Simulation summary

ordered Ba0.5Ca0.5Si2 [C2221] | r²SCAN | mean distance from Ca to its 8 nearest neighbours: 3.255 Å